Simulation summary

Q: What does DFT-r2SCAN give for antiperovskite InLu3N?
A: The ⟨q_Bader⟩(Lu) is 1.42 e, the ⟨q_Bader⟩(In) is -2.21 e and the ⟨q_Bader⟩(N) is -2.06 e.

Q: What does r2SCAN+rVV10 give for C24H20N2O12 (P-1)?
A: The ⟨q_Bader⟩(C) is 0.44 e, the ⟨q_Bader⟩(H) is 0.34 e, the ⟨q_Bader⟩(O) is -1.24 e and the ⟨q_Bader⟩(N) is -1.22 e.

Task: estimate the DFT-r2SCAN result for Cr5S4 (I4/m).
Answer: ⟨q_Bader⟩(Cr) 0.97 e and ⟨q_Bader⟩(S) -1.21 e

Q: What does DFT-r2SCAN give for PtLaAs (P6_3/mmc)?
A: The ⟨q_Bader⟩(La) is 1.70 e, the ⟨q_Bader⟩(Pt) is -1.03 e and the ⟨q_Bader⟩(As) is -0.67 e.

Q: What does DFT-r2SCAN give for Heusler InAg2Sc?
A: The ⟨q_Bader⟩(Sc) is 1.54 e, the ⟨q_Bader⟩(Ag) is -0.77 e and the ⟨q_Bader⟩(In) is 0.00 e.

Task: estimate the r2SCAN+rVV10 result for AuLaSrTe2S (Cmcm).
Answer: ⟨q_Bader⟩(Sr) 1.51 e, ⟨q_Bader⟩(La) 1.77 e, ⟨q_Bader⟩(Au) -0.30 e, ⟨q_Bader⟩(Te) -0.95 e and ⟨q_Bader⟩(S) -1.08 e

Q: What does r2SCAN+rVV10 give for Co(C2H8N2)(C2O4) (P-1)?
A: The ⟨q_Bader⟩(N) is -1.14 e, the ⟨q_Bader⟩(H) is 0.23 e, the ⟨q_Bader⟩(Co) is 1.37 e, the ⟨q_Bader⟩(C) is 1.03 e and the ⟨q_Bader⟩(O) is -1.25 e.

Q: What does r2SCAN+U give for Cu3Ca2Ra2Tl2O10 (Imm2)?
A: The ⟨q_Bader⟩(Tl) is 1.41 e, the ⟨q_Bader⟩(Ra) is 1.60 e, the ⟨q_Bader⟩(Ca) is 1.58 e, the ⟨q_Bader⟩(Cu) is 1.03 e and the ⟨q_Bader⟩(O) is -1.23 e.

Q: What does DFT-r2SCAN give for ZnRu2NiSc4 (R-3m)?
A: The ⟨q_Bader⟩(Sc) is 1.48 e, the ⟨q_Bader⟩(Ni) is -1.23 e, the ⟨q_Bader⟩(Ru) is -1.93 e and the ⟨q_Bader⟩(Zn) is -0.82 e.

Task: estimate the DFT-r2SCAN result for Ti2HfLi6N6 (P-3).
Answer: ⟨q_Bader⟩(Li) 0.85 e, ⟨q_Bader⟩(Hf) 2.36 e, ⟨q_Bader⟩(Ti) 2.02 e and ⟨q_Bader⟩(N) -1.92 e

Task: estimate the r2SCAN+rVV10 result for RuCa6Te2 (P-62m).
Answer: ⟨q_Bader⟩(Ca) 1.23 e, ⟨q_Bader⟩(Ru) -3.86 e and ⟨q_Bader⟩(Te) -1.76 e

Task: estimate the r2SCAN+rVV10 result for wurtzite InSb (P63mc).
Answer: ⟨q_Bader⟩(In) 0.54 e and ⟨q_Bader⟩(Sb) -0.54 e